crystal	symmetry	system	theory	remark	result	expt.
KMgNiAtO6	P312	-	HSE	-	max. abs. magnetic moment per Ni atom (within atomic spheres) 1.72 Bohr magnetons	-
Al2(HPO3)3 (aluminum phosphite)	P6_3/m	at 600 K	r²SCAN	-	phonon frequency at which cumulative κ_lat reaches 50% of the total 68 cm^-1; phonon frequency at which cumulative κ_lat reaches 90% of the total 208 cm^-1	-
hexagonal ZnO(10-10)/rhombohedral Al2O3(01-12) heterointerface	-	-	r2SCAN+rVV10 with HSE06 band edges	-	valence band step from Al2O3 to ZnO 1.48 eV; conduction band step from Al2O3 to ZnO -4.19 eV	the interface of ZnO with Al2O3: valence band offset 0 eV (in size, ZnO is Al-doped)
SrN (strontium mononitride)	C2/m	-	r²SCAN	-	average net Bader charge per Sr atom 1.36 e; average net Bader charge per N atom -1.36 e	-
MgIn2GeO6	R3	S atom occupying an O lattice site (S_O) (site 2 of 2), 1 in 24	vdW-DF3-opt1	-	calculated largest eigenvalue gap in the neighborhood of the Fermi level 1.643 eV; calculated E_LUMO − E_HOMO 1.643 eV	-
TaNb2Pt3	P4/mmm	-	GGA-PBEsol	-	wavenumber of the lowest-lying optical phonon at the Brillouin zone centre (negative if imaginary) 73.90 cm^-1; phonon-limited in-plane resistivity ρab at room temperature 9.728 μΩ cm; phonon resistivity ρph parallel to c at room temperature 11.32 μΩ cm; electron-phonon coupling constant λ 0.335; electronic mean free path ℓ at room temperature 9.262 nm	-
TiMn2	I4/mmm	-	SCAN	-	N(E) within ~0.2 eV of EF 0.646 states/eV per atom; average electron speed at the Fermi level 3.006 10⁵ m/s	-
CaAgSn2	I4/mmm	-	r²SCAN	-	lightness in the CIE L*a*b* color space 89; CIELAB a* 1; b* (CIELAB color) 0.00; CIE 1976 a,b chroma 1	-
CdAgPt2In2	P-4m2	-	HSE	-	formation enthalpy -0.37 eV/atom	-
Ga0.25In0.75As/Al0.125In0.875P on InP(001)	-	-	HSE06 + SOC	-	conduction band step from Ga0.25In0.75As to Al0.125In0.875P 0.595 eV; valence band step from Al0.125In0.875P to Ga0.25In0.75As 0.530 eV; calculated band gap Eg of Ga0.25In0.75As 0.448 eV; calculated band gap Eg of Al0.125In0.875P 1.573 eV	-
C8H16Au2N8Ni	C2/m	-	r2SCAN+rVV10	-	elastic modulus c11 82.0 GPa; elastic modulus c12 10.0 GPa; elastic modulus c13 6.1 GPa; elastic modulus c22 32.9 GPa; elastic modulus c23 9.4 GPa; elastic modulus c33 13.6 GPa	-
CaAu2SnSe4	I222	-	r2SCAN+rVV10	has imaginary modes	largest imaginary phonon frequency -55 cm^-1; max. phonon frequency 257 cm^-1; highest longitudinal-optic mode frequency at the Brillouin zone centre 245 cm^-1	-